| formula | space group | functional | calculated band-gap energy [eV] |
|---|---|---|---|
| rubidium thallium nickel chloride (RbTlNiCl6) | P312 | HSE06 | 3.49 |